{"formula": "lithium copper oxide LiCu2O2", "sg": "Pnma, no. 62", "case": "transition: Néel", "xc": "HSE06 fit to orders", "MFA antiferromagnetic ordering temperature T_N by total-energy mapping with the HSE06 hybrid functional [K]": 67, "Weiss temperature θ from exchange constants fitted to HSE06 spin-configuration energies [K]": 48, "spin-wave bandwidth (HSE06, total-energy mapping) [meV]": 64, "magnon speed from a fit to HSE06 energies of magnetic configurations [km s⁻¹]": 5.1}